At the r2SCAN+U level, BaBi2CoO2(PO4)2 (P21/c) shows a conventional cell volume (64 atoms) of 881.9 Å³.
According to r2SCAN+D3(BJ)-ATM, Ti2NbIr (Ama2) has a conventional cell volume of 254.5 Å³, a number of atoms in the cell of 16 and a volume per atom of 15.91 Å³.
At the r²SCAN level, Ga4P3As (Amm2) shows a conventional cell volume of 333.5 Å³, a number of formula units Z of 2 and a volume per atom of 20.85 Å³.
According to PBEsol+D3(BJ), normal spinel Mg2TiO4 (Fd-3m) has a conventional cell volume of 576.2 Å³ and a number of atoms in the cell of 56.
At the r²SCAN level, Fe2Co2Ni (R-3m, No. 166) shows a conventional cell volume (hexagonal axes, 15 atoms) of 169.9 Å³.
According to r2SCANh, SrYb2O3 (P-3m1) has a conventional cell volume of 89.40 Å³, a number of atoms in the cell of 6 and a volume per atom of 14.90 Å³.
According to r2SCAN+rVV10, Rb2Ag2MgCl6 (R-3m, No. 166) has a conventional cell volume (hexagonal axes, Z = 3) of 922.4 Å³.
According to r²SCAN, plumbous oxide (P6_3/mmc, No. 194) has a conventional cell volume (4 atoms) of 71.56 Å³.
At the PBEsol level, AgNaSn2F6 (R3, No. 146) shows a conventional cell volume (hexagonal axes) of 455.0 Å³ and a number of atoms in the cell of 30.
At the PBE level, CoNiO2 (P4/mmm, No. 123) (remark: not the ground state; doubtful) shows a conventional cell volume (Z = 1) of 37.81 Å³.
According to vdW-DF, Cu5SnSi (P4/mmm, No. 123) has a conventional cell volume of 106.9 Å³ and a number of atoms in the cell of 7.
At the r²SCAN level, Mo7WN8 (C2/m, No. 12) shows a conventional cell volume of 319.9 Å³ and a number of formula units Z of 2.
At the PBEsol level, cubic zirconium trialuminide shows a conventional cell volume (Z = 1) of 67.46 Å³ and a volume per atom of 16.86 Å³.
According to PBEsol, SrTe3 (P-42_1m, No. 113) has a conventional cell volume of 248.6 Å³ and a number of atoms in the cell of 8.
At the PBE+U level, CsCaMnF6 (Imma) shows a conventional cell volume of 671.8 Å³ and a number of atoms in the cell of 36.
At the HISS level, Hf3Fe2Ni (P4/mmm) shows a conventional cell volume (Z = 1) of 93.39 Å³ and a volume per atom of 15.56 Å³.
At the r²SCAN level, Sr4TaV3O12 (Im-3m, No. 229) shows a conventional cell volume (40 atoms) of 476.0 Å³.
According to optPBE-vdW, TiBi2AlO6 (R3, No. 146) has a conventional cell volume (hexagonal axes) of 364.3 Å³, a number of atoms in the cell of 30 and a volume per atom of 12.14 Å³.
According to revPBE+D3, B11 ZrAg (P4/nmm, No. 129) has a conventional cell volume (Z = 2) of 76.52 Å³.
At the r²SCAN level, CdZrAg (P63/mmc) shows a conventional cell volume (Z = 2) of 117.8 Å³ and a volume per atom of 19.63 Å³.
At the PET-OMAD-S (machine-learned potential) level, Cu (Im-3m) shows a conventional cell volume of 22.72 Å³, a number of atoms in the cell of 2 and a volume per atom of 11.36 Å³.
According to GFN1-xTB (tight binding), fluorite titanium(IV) oxide has a conventional cell volume of 108.6 Å³ and a number of atoms in the cell of 12.
At the optPBE-vdW level, HfWNb2C4 (Pmmm) shows a conventional cell volume (Z = 1) of 91.48 Å³.
According to PBEsol, Cu2P (Fm-3m) has a conventional cell volume (Z = 4) of 160.4 Å³.
At the HISS level, ScAuAg2 (I4/mmm, No. 139) shows a conventional cell volume of 145.0 Å³ and a number of formula units Z of 2.
According to PET-OMat-S (machine-learned potential), ReMoO6 (P4mm, No. 99) has a conventional cell volume of 110.6 Å³ and a number of formula units Z of 1.
According to r²SCAN, SrBiNbO5 (Pca2_1, No. 29) has a conventional cell volume (Z = 4) of 465.0 Å³.
According to PBE, Sc2BC2 (I4/mmm, No. 139) has a conventional cell volume of 118.8 Å³, a number of formula units Z of 2 and a volume per atom of 11.88 Å³.
At the Stillinger-Weber (force field) level, HgZnS2 (Pmn21) shows a conventional cell volume (8 atoms) of 178.7 Å³ and a volume per atom of 22.34 Å³.
At the SevenNet-l3i5 (machine-learned potential) level, Ba2SnRuO6 (Fm-3m) shows a conventional cell volume of 566.4 Å³, a number of formula units Z of 4 and a volume per atom of 14.16 Å³.
At the OFR2 level, Ti2ZrC (P6_3/mmc, No. 194) shows a conventional cell volume of 123.1 Å³ and a number of atoms in the cell of 8.
At the PET-MAD-S 1.6 (machine-learned potential) level, CdAlF6 (R-3) shows a conventional cell volume (hexagonal axes, 24 atoms) of 305.3 Å³.